First-principles data

Crystal, Symmetry, Functional, Result
Mg14NiO16Sr, No. 47, r2SCAN+U shifted to the HSE06 gap, refractive index in the long-wavelength limit 1.73; high-frequency dielectric constant 3.00; 589 nm refractive index 1.75; long-wavelength refractive-index anisotropy 0.022; optical anisotropy Δn (589 nm) 0.025; Abbe number (νd) 56
Cl2F2K2Pb, No. 139, r2SCAN shifted to the HSE06 gap + SOC, refractive index in the long-wavelength limit 1.70; high-frequency dielectric constant 2.88; 589 nm refractive index 1.74; long-wavelength refractive-index anisotropy 0.109; optical anisotropy Δn (589 nm) 0.118; Abbe number (νd) 19
ClH2I3Np2, No. 156, r2SCAN+rVV10 shifted to the HSE06 gap, refractive index in the long-wavelength limit 2.23; high-frequency dielectric constant 4.96; 589 nm refractive index 2.34; long-wavelength refractive-index anisotropy 0.061; optical anisotropy Δn (589 nm) 0.101; direct absorption onset at α = 1 μm⁻¹ 2.58 eV
Ag3S4V, No. 31, r2SCAN shifted to the HSE06 gap, refractive index in the long-wavelength limit 3.07; high-frequency dielectric constant 9.43; 589 nm refractive index 3.81; long-wavelength refractive-index anisotropy 0.100; optical anisotropy Δn (589 nm) 1.065; direct absorption onset at α = 1 μm⁻¹ 1.77 eV
F4GeMn, No. 31, r2SCAN+U shifted to the HSE06 gap, refractive index in the long-wavelength limit 1.60; high-frequency dielectric constant 2.57; 589 nm refractive index 1.63; long-wavelength refractive-index anisotropy 0.031; optical anisotropy Δn (589 nm) 0.037; Abbe number (νd) 37
BiF5N2, No. 71, r2SCAN+rVV10 shifted to the HSE06 gap, refractive index in the long-wavelength limit 1.52; high-frequency dielectric constant 2.30; 589 nm refractive index 1.54; long-wavelength refractive-index anisotropy 0.147; optical anisotropy Δn (589 nm) 0.155; Abbe number (νd) 35
HfOSe, No. 198, r2SCAN shifted to the HSE06 gap, refractive index in the long-wavelength limit 2.66; high-frequency dielectric constant 7.10; 589 nm refractive index 2.80; Abbe number (νd) 17; direct absorption onset at α = 1 μm⁻¹ 4.16 eV; calculated onset energy in excess of the band gap Eg 0.75 eV
Be3Fr2S4, No. 72, r2SCAN shifted to the HSE06 gap, refractive index in the long-wavelength limit 2.09; high-frequency dielectric constant 4.38; 589 nm refractive index 2.15; long-wavelength refractive-index anisotropy 0.033; optical anisotropy Δn (589 nm) 0.034; Abbe number (νd) 28
AlO8RbSe2, No. 164, r2SCAN shifted to the HSE06 gap, refractive index in the long-wavelength limit 1.60; high-frequency dielectric constant 2.57; 589 nm refractive index 1.62; long-wavelength refractive-index anisotropy 0.009; optical anisotropy Δn (589 nm) 0.011; Abbe number (νd) 56
Cs2CuK2RbSb2, No. 166, r2SCAN+rVV10 shifted to the HSE06 gap, refractive index in the long-wavelength limit 2.53; high-frequency dielectric constant 6.39; 589 nm refractive index 3.31; long-wavelength refractive-index anisotropy 0.280; optical anisotropy Δn (589 nm) 0.743; direct absorption onset at α = 1 μm⁻¹ 2.11 eV
CsNa3O4Ti, No. 2, r2SCAN shifted to the HSE06 gap, refractive index in the long-wavelength limit 1.72; high-frequency dielectric constant 2.95; 589 nm refractive index 1.75; long-wavelength refractive-index anisotropy 0.014; optical anisotropy Δn (589 nm) 0.015; Abbe number (νd) 35
CoO2S2Sr2Zn, No. 156, r2SCAN shifted to the HSE06 gap, refractive index in the long-wavelength limit 2.02; high-frequency dielectric constant 4.09; 589 nm refractive index 2.08; long-wavelength refractive-index anisotropy 0.133; optical anisotropy Δn (589 nm) 0.162; Abbe number (νd) 23
BaH5Ir, No. 33, r2SCAN shifted to the HSE06 gap, refractive index in the long-wavelength limit 2.22; high-frequency dielectric constant 4.91; 589 nm refractive index 2.31; long-wavelength refractive-index anisotropy 0.069; optical anisotropy Δn (589 nm) 0.086; Abbe number (νd) 18
Ba2Bi2Mg, No. 72, r2SCAN+rVV10 shifted to the HSE06 gap, refractive index in the long-wavelength limit 3.18; high-frequency dielectric constant 10.1; 589 nm refractive index 4.03; long-wavelength refractive-index anisotropy 0.146; optical anisotropy Δn (589 nm) 0.375; direct absorption onset at α = 1 μm⁻¹ 1.17 eV
B5CeO10Zn, No. 14, r2SCAN+U shifted to the HSE06 gap, refractive index in the long-wavelength limit 1.70; high-frequency dielectric constant 2.89; 589 nm refractive index 1.71; long-wavelength refractive-index anisotropy 0.032; optical anisotropy Δn (589 nm) 0.032; Abbe number (νd) 92
C6H8FNO2, No. 76, r2SCAN+rVV10 shifted to the HSE06 gap, refractive index in the long-wavelength limit 1.60; high-frequency dielectric constant 2.57; 589 nm refractive index 1.62; long-wavelength refractive-index anisotropy 0.024; optical anisotropy Δn (589 nm) 0.025; Abbe number (νd) 74